D03-ordered Fe₃Al
functional: GGA-PBEsol
volume of the conventional unit cell (Z = 4): 181.5 Å³

LuYO3 [P3m1]
functional: SevenNet-l3i5 (machine-learned potential)
cell volume (5 atoms): 66.65 Å³

cubic ZnSe
functional: DFT-LDA
conventional cell volume: 171.9 Å³
number of atoms in the cell: 8

Ni₂GeSi [P2₁, #4]
functional: GGA-PBE
unit cell volume: 99.57 Å³
number of formula units Z: 2

Hf3O [R-3c]
functional: r²SCAN
unit cell volume (hexagonal axes, Z = 6): 409.2 Å³

Ti₃Co₂Zn₃ [R3̄m, #166]
functional: r²SCAN
unit cell volume (hexagonal axes): 335.8 Å³
number of atoms in the cell: 24

Ba₃Fe₃In₂ [P6₃/mmc, #194]
functional: GGA-PBE
cell volume: 464.0 Å³
number of formula units Z: 2
volume per atom: 29.00 Å³

Ba2LaTaO6 [R-3]
functional: revTPSS
unit-cell volume (hexagonal axes): 486.5 Å³
number of atoms in the cell: 30
volume per atom: 16.22 Å³